| compound | space group | case | method | remark | result |
|---|---|---|---|---|---|
| tetragonal SnAgBaNaTe₄ | I-4 | - | DFT (PBEsol) | doubtful: the cell is unstable against strain in DFT | elastic constant C11 46.65 GPa; elastic constant C12 31.04 GPa; elastic constant C13 16.72 GPa; elastic constant C33 29.73 GPa; elastic constant C44 8.83 GPa |
| trigonal Bi₂Mg₂Ba | P-3m1 | O atom occupying a Bi lattice site (OBi) | r2SCAN+rVV10 with HSE06 band edges | - | E_ZPL (electron capture, initial charge +1) 0.60 eV; lattice relaxation energy for electron capture by the +1 charge state 0.18 eV; average phonon energy for electron capture in charge state +1 28 meV; lower bound on the electron–phonon coupling strength (Huang–Rhys S) for electron capture at defect charge +1 6.6; classical barrier for electron capture by multiphonon emission at a center of charge +1 0.24 eV; peak photon energy emitted if electron capture by the +1 charge state is radiative 0.42 eV |
| tetragonal In₃AgCa₄ | P4/mmm | - | DFT (r2SCAN) | - | mean net atomic charge of Ca from Bader analysis 1.31 e; mean net atomic charge of Ag from Bader analysis -1.35 e; mean net atomic charge of In from Bader analysis -1.30 e |
| ScInO3 | R-3 | O vacancy | r2SCAN with HSE06 band edges | further charges may be stable | no. of unpaired electrons for defect charge +2 0.00; no. of unpaired electrons for defect charge +1 1; no. of unpaired electrons for defect charge 0 0.00 |
| tetragonal Pt₄Si | I4/m | - | hybrid DFT (HSE06) | without LO-TO splitting | ω_max(Γ) 358 cm^-1 |
| ZrFe10B3 | Fm-3m | - | r2SCAN + SOC | - | spin magnetisation 1.73 T |
| cubic LiSbF₄ | P2₁3 | holes in the valence band | r2SCAN + SOC | The holes are so heavy that they may hop rather than move in bands, which the calculation assumes | thermopower at 600 K for a doping level of 1e+18 cm⁻³ 830 μV K⁻¹; thermopower at 600 K for a doping level of 1e+19 cm⁻³ 632 μV K⁻¹; thermopower at 600 K for a doping level of 1e+20 cm⁻³ 433 μV K⁻¹; thermopower at 600 K for a doping level of 1e+21 cm⁻³ 230 μV K⁻¹ |
| amorphous Ta₀.₈Ti₀.₂O₂.₄/GaN gate stack | - | - | r2SCAN with hybrid band edges | a learned potential made the glass | hole tunneling barrier 1.222 eV |